At the r2SCAN meta-GGA level, AuAgSe in C2/m shows a unit cell volume (96 atoms) of 2119 Å³.

According to TM, ZrHf<sub>3</sub>O<sub>8</sub> in P-4m2 has a volume of the unit cell of 132.7 Å³, a number of atoms in the cell of 12 and a volume per atom of 11.06 Å³.

According to PET-OMAD-S (machine-learned potential), TiPd2Zn in Fm-3m has a unit-cell volume (Z = 4) of 231.1 Å³ and a volume per atom of 14.44 Å³.

According to PET-MAD-S 1.6 (machine-learned potential), Hg<sub>4</sub>S<sub>2</sub>SeTe in I-4 has a volume of the conventional unit cell of 466.6 Å³ and a number of formula units Z of 2.

According to DFT (PBEsol), SnC in P4<sub>2</sub>/mnm has a unit cell volume (Z = 4) of 133.7 Å³.

According to SevenNet-l3i5 (machine-learned potential), Mo<sub>3</sub>Ta<sub>2</sub>Nb in Cmm2 has a cell volume V (Z = 2) of 203.5 Å³.

At the MACE-MPA-0 (machine-learned potential) level, SiGeS<sub>4</sub> in P1 shows a unit cell volume of 584.0 Å³ and a number of formula units Z of 4.

According to SCAN+rVV10, PbH<sub>4</sub> in C2/c has a volume of the unit cell (20 atoms) of 295.4 Å³.